Experiment gives TlReO4 (phase not stated) a density of 6.89 g/cm³. TlReO4 (space group I41/amd) was studied in r2SCAN meta-GGA, where its density equals 6.02 g/cm^3, its energy above the convex hull of competing phases equals 32 meV per atom and its cohesive energy E_c equals 5.13 eV atom⁻¹.
Within r2SCAN meta-GGA, Ba2Zn2GaGe (space group Pmmn) is found to have a density of 5.35 g/cm^3, an energy above the convex hull of competing phases of 34 meV per atom and a total density of states (TDOS) at E_F of 0.54 per eV per atom.
CsHgSb (space group P63/mmc) was studied in r2SCAN+rVV10, where its density equals 6.40 g/cm^3, its energy above the convex hull of competing phases equals -56 meV per atom, its cohesive energy E_c equals 1.92 eV atom⁻¹ and its total density of states (TDOS) at E_F equals 0.031 per eV per atom.
NdZnAsO (space group P4/nmm) was studied in r2SCAN meta-GGA, where its density equals 6.78 g/cm^3 and its energy above the convex hull of competing phases equals -92 meV per atom.
Within r2SCAN meta-GGA, Cu3Ru4O12 (space group Cmmm) is found to have a density of 6.22 g/cm^3, an energy above the convex hull of competing phases of 85 meV per atom and a cohesive energy E_c of 4.67 eV atom⁻¹.
Within DFT (PBE), Zr2TiO3 (space group P-62m) is found to have a density of 6.24 g/cm^3, an energy above the convex hull of competing phases of 33 meV per atom, a cohesive energy E_c of 7.10 eV atom⁻¹ and a total density of states (TDOS) at E_F of 0.06 per eV per atom.
When CoTe (P63/mmc) is measured, the density is 8.8 g/cm³ (hexagonal, 298 K) and a = 3.886, c = 5.36 Å (NiAs type). CoTe (space group P63/mmc) was studied in DFT (PBEsol), where its density equals 9.265 g/cm^3, its mean nearest-neighbour (NN) spacing equals 2.577 Å, its a equals 3.853 Å, its lattice parameter c equals 5.201 Å and its average nearest-neighbor distance at the 6-coordinate Co site equals 2.577 Å.
Within r2SCAN+U, Sr4Co3IrO12 (space group P1) is found to have a density of 6.30 g/cm^3 and an energy above the convex hull of competing phases of 32 meV per atom.
Within r2SCAN meta-GGA, PdRhTe (space group Pnma) is found to have a density of 10.23 g/cm^3, an energy above the convex hull of competing phases of 20 meV per atom, a cohesive energy E_c of 4.24 eV atom⁻¹ and a total density of states (TDOS) at E_F of 0.53 per eV per atom.
Li4PdO4 (space group Pc) was studied in r2SCAN meta-GGA, where its density equals 4.12 g/cm^3, its energy above the convex hull of competing phases equals 58 meV per atom and its cohesive energy E_c equals 3.98 eV atom⁻¹.
NaAuTe (space group P63/mmc) was studied in r2SCAN+rVV10, where its density equals 7.47 g/cm^3, its energy above the convex hull of competing phases equals 18 meV per atom, its cohesive energy E_c equals 3.05 eV atom⁻¹ and its total density of states (TDOS) at E_F equals 0.03 per eV per atom.
In the lab, Mg2CoH5 (P4/nmm) shows a density of 2.882 g/cm³. Within r2SCAN meta-GGA, Mg2CoH5 (space group I4/mmm) (ISPIN = 1) is found to have a density of 2.96 g/cm^3, a cohesive energy E_c of 2.72 eV atom⁻¹ and a total density of states (TDOS) at E_F of 0.386 per eV per atom.
Na5VO4(SO4) (space group P21) was studied in r2SCAN meta-GGA, where its density equals 2.46 g/cm^3, its energy above the convex hull of competing phases equals 35 meV per atom and its cohesive energy E_c equals 4.52 eV atom⁻¹.
Experiment gives NaClO2 (C2/c) a density of 2.5 g/cm³. NaClO2 (space group C2/c) was studied in DFT (PBE), where its density equals 2.30 g/cm^3, its energy above the convex hull of competing phases equals 280 meV per atom and its cohesive energy E_c equals 2.83 eV atom⁻¹.
Within DFT (PBE), YNiSn (space group Pnma) is found to have a density of 7.17 g/cm^3, an energy above the convex hull of competing phases of -82 meV per atom, a cohesive energy E_c of 4.73 eV atom⁻¹ and a total density of states (TDOS) at E_F of 0.58 per eV per atom.
In experiments on Ba3P4O13 (phase not stated), the density is 4.1 g/cm³ (Eu-doped). Ba3P4O13 (space group P1) was studied in r2SCAN meta-GGA, where its density equals 3.90 g/cm^3, its energy above the convex hull of competing phases equals 35 meV per atom and its cohesive energy E_c equals 5.69 eV atom⁻¹.
Measurements on CaFeF5 (P21/c) find a density of 3.22 g/cm³. Within r2SCAN meta-GGA, CaFeF5 (space group C2/c) is found to have a density of 3.14 g/cm^3, an energy above the convex hull of competing phases of 19 meV per atom and a cohesive energy E_c of 4.89 eV atom⁻¹.
PbZrTe (space group P4/nmm) was studied in r2SCAN meta-GGA, where its density equals 9.11 g/cm^3, its energy above the convex hull of competing phases equals 97 meV per atom, its cohesive energy E_c equals 4.19 eV atom⁻¹ and its total density of states (TDOS) at E_F equals 0.29 per eV per atom.
BaOsSi (space group P4/nmm) was studied in DFT (PBE), where its density equals 6.81 g/cm^3, its cohesive energy E_c equals 5.33 eV atom⁻¹ and its total density of states (TDOS) at E_F equals 0.56 per eV per atom.
CeSiO4 (space group I41/amd) was studied in r2SCAN meta-GGA, where its density equals 5.06 g/cm^3, its energy above the convex hull of competing phases equals 22 meV per atom and its cohesive energy E_c equals 6.68 eV atom⁻¹.
Within r2SCAN+rVV10, RbTlTeBr6 (space group F-43m) is found to have a density of 4.98 g/cm^3, an energy above the convex hull of competing phases of 9 meV per atom and a cohesive energy E_c of 2.55 eV atom⁻¹.
RbScCl3 (space group P63/mmc) was studied in r2SCAN+D3, where its density equals 2.98 g/cm^3, its energy above the convex hull of competing phases equals 11 meV per atom and its total density of states (TDOS) at E_F equals 0.34 per eV per atom.
Within r2SCAN+rVV10, Li2UF8 (space group I4/m) is found to have a density of 4.88 g/cm^3, an energy above the convex hull of competing phases of 22 meV per atom and a cohesive energy E_c of 4.85 eV atom⁻¹.
Co3Si (space group Fm-3m) (ISPIN = 1) was studied in r2SCAN meta-GGA, where its density equals 8.30 g/cm^3, its cohesive energy E_c equals 4.64 eV atom⁻¹ and its total density of states (TDOS) at E_F equals 2.386 per eV per atom.
Within r2SCAN meta-GGA, ZnGa4As4Te (space group Imm2) is found to have a density of 5.38 g/cm^3, an energy above the convex hull of competing phases of 29 meV per atom and a cohesive energy E_c of 3.11 eV atom⁻¹.
Within r2SCAN meta-GGA, LaMnNi4 (space group P-6m2) is found to have a density of 8.06 g/cm^3, an energy above the convex hull of competing phases of 47 meV per atom, a cohesive energy E_c of 4.52 eV atom⁻¹ and a total density of states (TDOS) at E_F of 0.75 per eV per atom.
Within r2SCAN meta-GGA, Cs3GdO3 (space group P-1) is found to have a density of 5.23 g/cm^3, an energy above the convex hull of competing phases of 26 meV per atom and a cohesive energy E_c of 4.14 eV atom⁻¹.
UMnPN (space group P4/nmm) was studied in r2SCAN+rVV10, where its density equals 9.14 g/cm^3, its energy above the convex hull of competing phases equals -27 meV per atom, its cohesive energy E_c equals 5.71 eV atom⁻¹ and its total density of states (TDOS) at E_F equals 0.44 per eV per atom.
Within r2SCAN meta-GGA, KAg3F4 (space group Pm-3m) is found to have a density of 5.82 g/cm^3 and a cohesive energy E_c of 3.19 eV atom⁻¹.
Within r2SCAN meta-GGA, HfMoGe (space group Pnma) (ISPIN = 1) is found to have a density of 11.25 g/cm^3, a cohesive energy E_c of 5.88 eV atom⁻¹ and a total density of states (TDOS) at E_F of 0.364 per eV per atom.
CsDy(SO4)2 (space group P-3m1) was studied in r2SCAN meta-GGA, where its density equals 3.65 g/cm^3 and its energy above the convex hull of competing phases equals -25 meV per atom.
HfMnH7 (space group R3m) was studied in DFT (PBE), where its density equals 6.41 g/cm^3, its energy above the convex hull of competing phases equals 9 meV per atom and its cohesive energy E_c equals 3.07 eV atom⁻¹.